compound, symmetry, case, theory, remark, result
orthorhombic ZnSnAsP, "I2₁2₁2₁, No. 24", O substitutional on As, r²SCAN with HSE06 band edges, -, "zero-phonon line for electron capture in charge state 0 0.61 eV; relaxation energy E_rel (electron capture, initial charge 0) 0.64 eV; average phonon energy ⟨ħω⟩ for electron trapping at a defect of charge 0 16 meV; lower bound on the Huang–Rhys factor S for electron capture in charge state 0 40.6; classical barrier for nonradiative electron capture in the 0 charge state 0.00 eV"
ZnO, -, Mn interstitial defect, r²SCAN with HSE06 band edges, further charges may be stable, "zero-phonon line for electron capture in charge state +3 1.95 eV; relaxation energy E_rel (electron capture, initial charge +3) 1.09 eV; average phonon energy ⟨ħω⟩ for electron trapping at a defect of charge +3 52 meV; lower bound on the Huang–Rhys factor S for electron capture in charge state +3 20.9"
Li3NbO4, P2/c, Nb vacancy, r²SCAN with HSE06 band edges, further charges may be stable, "no-phonon line energy for hole trapping by the defect in charge state -4 3.06 eV; relaxation energy for hole capture in charge state -4 2.10 eV; average phonon energy ⟨ħω⟩ for hole trapping at a defect of charge -4 16 meV; HR factor S, lower limit (h⁺ capture, charge state -4) 129.7; classical barrier height Eb for nonradiative h⁺ capture at q = -4 0.11 eV; PL band maximum ħω_max for radiative capture of a VBM hole in charge state -4 0.96 eV"
tetragonal AlPS₄, "P4̄2c, No. 112", Si substitutional on Al, r²SCAN+rVV10 with HSE06 band edges, -, "no-phonon line energy for hole trapping by the defect in charge state 0 2.25 eV; relaxation energy for hole capture in charge state 0 1.16 eV; average phonon energy ⟨ħω⟩ for hole trapping at a defect of charge 0 28 meV; HR factor S, lower limit (h⁺ capture, charge state 0) 41.5; classical barrier height Eb for nonradiative h⁺ capture at q = 0 0.26 eV; PL band maximum ħω_max for radiative capture of a VBM hole in charge state 0 1.09 eV"
orthorhombic Ba₂SrAs₄, "Fdd2, No. 43", "Te substitutional on As, site 16b at 0.09 0.33 1.0", r²SCAN+rVV10 with HSE06 band edges, -, "zero-phonon line for electron capture in charge state +1 0.62 eV; relaxation energy E_rel (electron capture, initial charge +1) 0.38 eV; average phonon energy ⟨ħω⟩ for electron trapping at a defect of charge +1 14 meV; lower bound on the Huang–Rhys factor S for electron capture in charge state +1 27.1; classical barrier for nonradiative electron capture in the +1 charge state 0.04 eV"
monoclinic SrSeO₃, "P2₁/m, No. 11", H interstitial defect, r²SCAN with HSE06 band edges, -, "no-phonon line energy for hole trapping by the defect in charge state -1 2.97 eV; relaxation energy for hole capture in charge state -1 1.10 eV; average phonon energy ⟨ħω⟩ for hole trapping at a defect of charge -1 55 meV; HR factor S, lower limit (h⁺ capture, charge state -1) 19.9; classical barrier height Eb for nonradiative h⁺ capture at q = -1 0.80 eV; PL band maximum ħω_max for radiative capture of a VBM hole in charge state -1 1.87 eV"
ZnTiF6, R-3, S on F's site, r²SCAN with HSE06 band edges, further charges may be stable, "no-phonon line energy for hole trapping by the defect in charge state -1 4.67 eV; relaxation energy for hole capture in charge state -1 1.39 eV; average phonon energy ⟨ħω⟩ for hole trapping at a defect of charge -1 57 meV; HR factor S, lower limit (h⁺ capture, charge state -1) 24.3; classical barrier height Eb for nonradiative h⁺ capture at q = -1 1.94 eV; PL band maximum ħω_max for radiative capture of a VBM hole in charge state -1 3.28 eV"
cubic ordered Mg₀.₂₅Hg₀.₇₅Te, "P4̄3m, No. 215", Te-on-Hg antisite, r²SCAN+rVV10 with HSE06 band edges, -, "zero-phonon line for electron capture in charge state +1 0.46 eV; relaxation energy E_rel (electron capture, initial charge +1) 0.50 eV; average phonon energy ⟨ħω⟩ for electron trapping at a defect of charge +1 13 meV; classical barrier for nonradiative electron capture in the +1 charge state 0.00 eV"
pyrochlore Sc2Si2O7, Fd-3m, Si on Sc's site, r²SCAN with HSE06 band edges, -, no-phonon line energy for hole trapping by the defect in charge state 0 4.30 eV; relaxation energy for hole capture in charge state 0 0.87 eV; average phonon energy ⟨ħω⟩ for hole trapping at a defect of charge 0 69 meV; classical barrier height Eb for nonradiative h⁺ capture at q = 0 3.40 eV; PL band maximum ħω_max for radiative capture of a VBM hole in charge state 0 3.43 eV; free-to-bound emission linewidth at 300 K (hole capture in charge state 0) 0.62 eV
rhombohedral CdSnF₆, "R3̄, No. 148", Al substitutional on Sn, r²SCAN with HSE06 band edges, further charges may be stable, "zero-phonon line for electron capture in charge state 0 3.18 eV; relaxation energy E_rel (electron capture, initial charge 0) 2.30 eV; average phonon energy ⟨ħω⟩ for electron trapping at a defect of charge 0 52 meV; lower bound on the Huang–Rhys factor S for electron capture in charge state 0 44.3; classical barrier for nonradiative electron capture in the 0 charge state 0.09 eV"
orthorhombic Pb(OH)I, "Pnma, No. 62", S substitutional on O, r²SCAN with HSE06 band edges, further charges may be stable, "zero-phonon line for electron capture in charge state +1 3.09 eV; relaxation energy E_rel (electron capture, initial charge +1) 0.98 eV; average phonon energy ⟨ħω⟩ for electron trapping at a defect of charge +1 34 meV; classical barrier for nonradiative electron capture in the +1 charge state 1.13 eV; luminescence band maximum for radiative capture of an electron by the defect with charge +1 2.11 eV; free-to-bound emission linewidth at 300 K (electron capture in charge state +1) 0.57 eV"
triclinic BiZn₂VO₆, "P1̄, No. 2", "vacant Zn site, site 2i at 0.28 0.91 0.59", r²SCAN with HSE06 band edges, further charges may be stable, "zero-phonon line for electron capture in charge state -1 2.72 eV; relaxation energy E_rel (electron capture, initial charge -1) 0.88 eV; average phonon energy ⟨ħω⟩ for electron trapping at a defect of charge -1 46 meV; lower bound on the Huang–Rhys factor S for electron capture in charge state -1 19.4; classical barrier for nonradiative electron capture in the -1 charge state 0.96 eV; luminescence band maximum for radiative capture of an electron by the defect with charge -1 1.84 eV"
spinel MgSc2Se4, Fd-3m, interstitial Se, r²SCAN with HSE06 band edges, -, "zero-phonon line for electron capture in charge state +1 1.81 eV; relaxation energy E_rel (electron capture, initial charge +1) 0.36 eV; average phonon energy ⟨ħω⟩ for electron trapping at a defect of charge +1 26 meV; lower bound on the Huang–Rhys factor S for electron capture in charge state +1 13.8; classical barrier for nonradiative electron capture in the +1 charge state 1.46 eV; luminescence band maximum for radiative capture of an electron by the defect with charge +1 1.45 eV"
monoclinic SrGa₂O₄, "P2₁, No. 4", "vacant O site, site 2a at 0.43 0.17 0.26", r²SCAN with HSE06 band edges, further charges may be stable, no-phonon line energy for hole trapping by the defect in charge state +1 2.70 eV; relaxation energy for hole capture in charge state +1 2.23 eV
CuNb3O8, P21/c, Mg on Cu's site, r²SCAN with HSE06 band edges, further charges may be stable, "no-phonon line energy for hole trapping by the defect in charge state 0 1.52 eV; relaxation energy for hole capture in charge state 0 0.33 eV; average phonon energy ⟨ħω⟩ for hole trapping at a defect of charge 0 77 meV; HR factor S, lower limit (h⁺ capture, charge state 0) 4.2; classical barrier height Eb for nonradiative h⁺ capture at q = 0 1.09 eV; PL band maximum ħω_max for radiative capture of a VBM hole in charge state 0 1.19 eV"
HP2-SiS₂, -, "N substitutional on S, site 4e at 0.41 0.14 0.58", r²SCAN with HSE06 band edges, -, "zero-phonon line for electron capture in charge state 0 2.57 eV; relaxation energy E_rel (electron capture, initial charge 0) 0.63 eV; average phonon energy ⟨ħω⟩ for electron trapping at a defect of charge 0 59 meV; lower bound on the Huang–Rhys factor S for electron capture in charge state 0 10.7; classical barrier for nonradiative electron capture in the 0 charge state 1.49 eV; luminescence band maximum for radiative capture of an electron by the defect with charge 0 1.94 eV"
6H-SiC, "P6₃mc, No. 186", "Co substitutional on Si, site 2b at 1/3 2/3 0.17", HSE06 hybrid DFT, -, "zero-phonon line for electron capture in charge state 0 1.51 eV; relaxation energy E_rel (electron capture, initial charge 0) 0.39 eV; average phonon energy ⟨ħω⟩ for electron trapping at a defect of charge 0 86 meV; lower bound on the Huang–Rhys factor S for electron capture in charge state 0 4.5; classical barrier for nonradiative electron capture in the 0 charge state 0.81 eV; luminescence band maximum for radiative capture of an electron by the defect with charge 0 1.12 eV"
monoclinic Ta₂O₃(TeO₃)₂, "P2₁/c, No. 14", "vacant Te site, site 4e at 0.13 0.64 0.82", r²SCAN with HSE06 band edges, -, no-phonon line energy for hole trapping by the defect in charge state -1 2.53 eV; relaxation energy for hole capture in charge state -1 1.17 eV; average phonon energy ⟨ħω⟩ for hole trapping at a defect of charge -1 82 meV; classical barrier height Eb for nonradiative h⁺ capture at q = -1 0.39 eV; PL band maximum ħω_max for radiative capture of a VBM hole in charge state -1 1.35 eV; free-to-bound emission linewidth at 300 K (hole capture in charge state -1) 0.76 eV
orthorhombic PbIBr, "Pnma, No. 62", Tl substitutional on Pb, r²SCAN+rVV10 with HSE06 band edges, -, "zero-phonon line for electron capture in charge state 0 2.72 eV; relaxation energy E_rel (electron capture, initial charge 0) 0.78 eV; average phonon energy ⟨ħω⟩ for electron trapping at a defect of charge 0 10 meV; lower bound on the Huang–Rhys factor S for electron capture in charge state 0 74.9; classical barrier for nonradiative electron capture in the 0 charge state 1.19 eV; luminescence band maximum for radiative capture of an electron by the defect with charge 0 1.93 eV"
hexagonal Sr₃GaN₃, "P6₃/m, No. 176", vacant N site, r²SCAN with HSE06 band edges, further charges may be stable, "zero-phonon line for electron capture in charge state +2 0.89 eV; relaxation energy E_rel (electron capture, initial charge +2) 0.40 eV; average phonon energy ⟨ħω⟩ for electron trapping at a defect of charge +2 39 meV; lower bound on the Huang–Rhys factor S for electron capture in charge state +2 10.3; classical barrier for nonradiative electron capture in the +2 charge state 0.15 eV; luminescence band maximum for radiative capture of an electron by the defect with charge +2 0.49 eV"
monoclinic YScO₂(O₂), "Cm, No. 8", "vacant O site, site 2a at 0.33 0 0.1", r²SCAN with HSE06 band edges, -, "zero-phonon line for electron capture in charge state -1 2.89 eV; relaxation energy E_rel (electron capture, initial charge -1) 1.05 eV; luminescence band maximum for radiative capture of an electron by the defect with charge -1 1.84 eV; free-to-bound emission linewidth at 300 K (electron capture in charge state -1) 0.66 eV"
cubic ordered Hg₀.₂₅Cd₀.₇₅Se, "P4̄3m, No. 215", vacant Hg site, r²SCAN+rVV10 with HSE06 band edges, -, "zero-phonon line for electron capture in charge state -1 0.50 eV; relaxation energy E_rel (electron capture, initial charge -1) 0.49 eV; average phonon energy ⟨ħω⟩ for electron trapping at a defect of charge -1 11 meV; lower bound on the Huang–Rhys factor S for electron capture in charge state -1 43.3; classical barrier for nonradiative electron capture in the -1 charge state 0.00 eV"
tetragonal Er₂Ge₂O₇, "P4₁2₁2, No. 92", Al substitutional on Ge, r²SCAN with HSE06 band edges, further charges may be stable, "zero-phonon line for electron capture in charge state 0 4.34 eV; relaxation energy E_rel (electron capture, initial charge 0) 1.32 eV; average phonon energy ⟨ħω⟩ for electron trapping at a defect of charge 0 56 meV; lower bound on the Huang–Rhys factor S for electron capture in charge state 0 23.8; classical barrier for nonradiative electron capture in the 0 charge state 1.73 eV; luminescence band maximum for radiative capture of an electron by the defect with charge 0 3.02 eV"
monoclinic Ag₂Ga₂TeSe₃, "C2, No. 5", Ga-on-Ag antisite, r²SCAN+rVV10 with HSE06 band edges, further charges may be stable, "no-phonon line energy for hole trapping by the defect in charge state 0 0.78 eV; relaxation energy for hole capture in charge state 0 0.46 eV; average phonon energy ⟨ħω⟩ for hole trapping at a defect of charge 0 12 meV; HR factor S, lower limit (h⁺ capture, charge state 0) 37.3; classical barrier height Eb for nonradiative h⁺ capture at q = 0 0.05 eV"